crystal	symmetry	method	net magnetic moment [μB/atom]
monoclinic O7 Si1 Ti1 Y2	Cm	r²SCAN	0.00
rhombohedral K1 Li2 Sb1	R-3m	r²SCAN	0.00